First-principles data

At the r2SCAN level, monoclinic La5Sn4 [C2/m, No. 12] shows a Fermi-level DOS including spin-orbit effects of 0.59 per eV per atom.

At the r2SCAN level, monoclinic La4Rh2Au5 [P2/m, No. 10] shows a Fermi-level DOS including spin-orbit effects of 0.47 per eV per atom.